Calculated properties

| compound | space group | theory | result |
|---|---|---|---|
| Tl3TiBr7 | Cm | r2SCAN+rVV10 | mean Bader charge (Tl) 0.70 e; mean Bader charge (Ti) 1.93 e; mean Bader charge (Br) -0.58 e |
| LiPdIO₆ | P3̄1c, trigonal | r2SCAN | mean Bader charge (Li) 0.93 e; mean Bader charge (Pd) 1.53 e; mean Bader charge (I) 3.54 e; mean Bader charge (O) -1.00 e |
| SrAcPt₂ | Amm2, orthorhombic | r2SCAN | mean Bader charge (Sr) 1.35 e; mean Bader charge (Ac) 1.66 e; mean Bader charge (Pt) -1.50 e |
| YIn₂ | P6/mmm, hexagonal | r2SCAN | mean Bader charge (Y) 1.40 e; mean Bader charge (In) -0.70 e |
| LiTl₂CdCl₅ | Cmc2₁, orthorhombic | r2SCAN+rVV10 | mean Bader charge (Li) 0.90 e; mean Bader charge (Tl) 0.75 e; mean Bader charge (Cd) 1.21 e; mean Bader charge (Cl) -0.72 e |
| AgRu(SO₄)₂ | C2/m, monoclinic | r2SCAN | mean Bader charge (Ag) 0.82 e; mean Bader charge (Ru) 1.71 e; mean Bader charge (S) 4.05 e; mean Bader charge (O) -1.33 e |
| Sc7Zr | Pmm2 | r2SCAN | mean Bader charge (Zr) -2.51 e |
| Pt₉AuAl₂ | P4/mmm, tetragonal | r2SCAN | mean Bader charge (Pt) -0.49 e; mean Bader charge (Au) 0.01 e; mean Bader charge (Al) 2.21 e |